First-principles data

At the SevenNet-0 (machine-learned potential) level, Ba1 Ca1 Hf2 O6 (#25) shows a cell volume of 144.2 Å³ and a number of formula units Z of 1. According to r²SCAN, La1 Li3 (#63) has a cell volume of 412.5 Å³ and a number of formula units Z of 4. At the GGA-PBE level, In2 N1 P1 (#156) shows a cell volume (Z = 1) of 83.93 Å³ and a volume per atom of 20.98 Å³. According to PET-OMAD-S (machine-learned potential), γ-TiAl (P4/mmm) has a cell volume of 31.55 Å³ and a number of atoms in the cell of 2. At the HSE level, La2CdPdO6 (P21/c) shows a cell volume (Z = 2) of 268.8 Å³ and a volume per atom of 13.44 Å³. According to r²SCAN, Fe3 Sn1 Ti2 (#194) has a cell volume (Z = 2) of 179.0 Å³ and a volume per atom of 14.92 Å³. At the GGA-PBE level, As3 Ga6 N1 P1 Sb1 (#8) shows a cell volume of 523.2 Å³, a number of atoms in the cell of 24 and a volume per atom of 21.80 Å³. At the HSE level, YAB (yttrium aluminium borate) shows a cell volume (hexagonal axes) of 538.2 Å³ and a number of atoms in the cell of 60. According to MACE-MPA-0 (machine-learned potential), P1 S2 Sc4 (#63) has a cell volume (Z = 4) of 524.7 Å³. According to LDA, spinel tritin tetranitride (#227) has a cell volume (56 atoms) of 724.6 Å³ and a volume per atom of 12.94 Å³. At the r²SCAN level, Co1 Ga1 Mn1 Ru1 (#216) shows a cell volume of 203.2 Å³ and a number of atoms in the cell of 16. According to HSE, C4 Hf3 Ti3 (#156) has a cell volume of 138.3 Å³ and a number of formula units Z of 1. At the LDA level, Ag8 O3 S1 (#216) shows a cell volume of 897.1 Å³ and a number of atoms in the cell of 48. At the r²SCAN level, Ir2 O1 Sc6 (#14) shows a cell volume (Z = 2) of 334.4 Å³. According to SCAN, zirconium monotelluride (#187) has a cell volume (2 atoms) of 47.91 Å³ and a volume per atom of 23.95 Å³. According to r²SCAN, Al2 Ga8 La3 Ni1 (#47) has a cell volume (Z = 1) of 284.8 Å³. At the r²SCAN level, Al1 Mn6 Si1 (#12) shows a cell volume (16 atoms) of 212.0 Å³. At the r²SCAN level, MgHfCu4 (F-43m) shows a cell volume of 338.9 Å³, a number of formula units Z of 4 and a volume per atom of 14.12 Å³. According to PET-MAD-S 1.6 (machine-learned potential), Al2 As5 Ga1 In2 (#160) has a cell volume (hexagonal axes) of 751.6 Å³, a number of atoms in the cell of 30 and a volume per atom of 25.05 Å³. According to HSE, TlRbHgTe (F-43m) has a cell volume (Z = 4) of 590.1 Å³. At the GGA-PBE level, alpha-ferric fluoride shows a cell volume (hexagonal axes, Z = 6) of 342.5 Å³ and a volume per atom of 14.27 Å³. At the HSE12 level, delta-SnAu (#194) shows a cell volume (Z = 2) of 91.29 Å³. At the r²SCAN level, As1 Au1 H1 La1 (#156) shows a cell volume of 75.35 Å³ and a number of formula units Z of 1. At the r²SCAN level, Mo1 Pd2 (#71) shows a cell volume of 89.15 Å³, a number of formula units Z of 2 and a volume per atom of 14.86 Å³.